Computed values

r2SCAN meta-GGA run on Fe2RhSi in F-43m finished: energy above hull = 59 meV/atom, cohesive energy = 5.27 eV/atom, states at Fermi level = 0.37 per eV per atom, unenhanced Sommerfeld coefficient = 3.52 mJ/(mol K²), density = 8.39 g/cm³
r2SCAN meta-GGA run on Mn1 N2 Si1 in Pna2_1 finished: vibrational entropy (50 K) = 2.0 J/(mol K), vibrational entropy (100 K) = 11.2 J/(mol K), vibrational entropy (200 K) = 34.0 J/(mol K), vibrational entropy (298 K) = 56.0 J/(mol K), vibrational entropy (600 K) = 110.0 J/(mol K), vibrational entropy (1000 K) = 156.4 J/(mol K)
r2SCAN+U run on O5 P1 W1 in P2_12_12_1 finished: isochoric heat capacity (50 K) = 16.8 J/(mol K), isochoric heat capacity (100 K) = 45.5 J/(mol K), isochoric heat capacity (200 K) = 89.6 J/(mol K), isochoric heat capacity (298 K) = 116.2 J/(mol K), isochoric heat capacity (600 K) = 151.9 J/(mol K), isochoric heat capacity (1000 K) = 165.2 J/(mol K)
PET-OMAD-S (machine-learned potential) run on Ge1 Si7 in Amm2 finished: lowest optical phonon at the zone centre (negative if imaginary) = 80.54 cm⁻¹, mean linear thermal expansion coefficient at 300 K = 2.250 10⁻⁶/K, mean Grüneisen parameter at 300 K = 0.344, heat capacity at constant pressure at 300 K = 163.92 J/(mol K), entropy at 298.15 K = 173.52 J/(mol K)
PET-MAD, harmonic, at constant volume, on a structure that the potential relaxed and DFT didn't run on Zn3O2Se in P21 finished: harmonic heat capacity at 298 K by a learned potential = 127.2 J/(mol K)
r2SCAN+rVV10 run on K3 Pb1 Pu3 S8 in R-3m finished: energy above hull = 44 meV/atom, cohesive energy = 4.43 eV/atom, states at Fermi level = 0.78 per eV per atom, unenhanced Sommerfeld coefficient = 27.8 mJ/(mol K²), density = 5.22 g/cm³, formation energy with spin-orbit coupling = -1.646 eV/atom
r2SCAN meta-GGA run on Ag1 As4 Au3 Sr2 in P-4m2 finished: energy above hull = 92 meV/atom, cohesive energy = 3.38 eV/atom, states at Fermi level = 0.36 per eV per atom, unenhanced Sommerfeld coefficient = 8.5 mJ/(mol K²), density = 8.78 g/cm³, formation energy with spin-orbit coupling = -0.569 eV/atom
r2SCAN meta-GGA run on Ge4 O9 Sn1 in C2 finished: vibrational entropy (50 K) = 24 J/(mol K), vibrational entropy (100 K) = 74 J/(mol K), vibrational entropy (200 K) = 181 J/(mol K), vibrational entropy (298 K) = 272 J/(mol K), vibrational entropy (600 K) = 473 J/(mol K), vibrational entropy (1000 K) = 641 J/(mol K)
r2SCAN+rVV10 run on La2GaAlBr2 in P3m1 finished: energy above hull = 0.0 meV/atom, cohesive energy = 4.46 eV/atom, states at Fermi level = 0.38 per eV per atom, unenhanced Sommerfeld coefficient = 5.46 mJ/(mol K²), density = 4.99 g/cm³
PBEsol+DMFT run on In1 Ni1 Rh1 Sc1 in Imm2 finished: electronic heat capacity coefficient γ = 8.612 mJ/(mol K²)
r2SCAN meta-GGA run on Fe1 Ga1 Ni1 V1 in F-43m finished: energy above hull = 38 meV/atom, cohesive energy = 4.45 eV/atom, states at Fermi level = 0.64 per eV per atom, unenhanced Sommerfeld coefficient = 6.04 mJ/(mol K²), density = 8.13 g/cm³
r2SCAN meta-GGA run on Nb2 Ta1 W8 in C2/m finished: energy above hull = 13 meV/atom, cohesive energy = 7.75 eV/atom, states at Fermi level = 0.37 per eV per atom, unenhanced Sommerfeld coefficient = 9.6 mJ/(mol K²), density = 16.95 g/cm³, formation energy with spin-orbit coupling = -0.057 eV/atom
r2SCAN meta-GGA run on Mn3 Mo2 Ni1 in P6_3/mmc finished: energy above hull = 153 meV/atom, cohesive energy = 4.21 eV/atom, states at Fermi level = 0.71 per eV per atom, unenhanced Sommerfeld coefficient = 9.96 mJ/(mol K²), density = 8.66 g/cm³
r2SCAN+rVV10 run on Se4 Ta1 Ti1 in P2/m finished: energy above hull = 3 meV/atom, cohesive energy = 5.13 eV/atom, states at Fermi level = 0.38 per eV per atom, unenhanced Sommerfeld coefficient = 5.40 mJ/(mol K²), density = 6.81 g/cm³, formation energy with spin-orbit coupling = -1.118 eV/atom
r2SCAN meta-GGA run on AgIn2 finished: volume change on forming from the elements = -3.84 %, heat of formation = -12.63 kJ/mol, energy above competing phases = -4.8 kJ/mol, Young's modulus = 51.0 GPa, bulk modulus = 61 GPa, shear modulus = 19 GPa
r2SCAN meta-GGA run on Pr4Si3S12 in R3c finished: isochoric heat capacity (50 K) = 112 J/(mol K), isochoric heat capacity (100 K) = 238 J/(mol K), isochoric heat capacity (200 K) = 363 J/(mol K), isochoric heat capacity (298 K) = 414 J/(mol K), isochoric heat capacity (600 K) = 456 J/(mol K), isochoric heat capacity (1000 K) = 467 J/(mol K)